Simulation summary

compound & symmetry & theory & volume [Å³/atom] \\
\hline
rhombohedral CmZnPO & R-3m & DFT (r2SCAN) & 17 \\
orthorhombic Ba2Au2Sn & Immm & SevenNet-0 (machine-learned potential) & 32 \\
monoclinic Sr2Pt2Si & C2/c & DFT (r2SCAN) & 23 \\
monoclinic Ti4Pd3Al2 & C2/m & DFT (r2SCAN) & 15 \\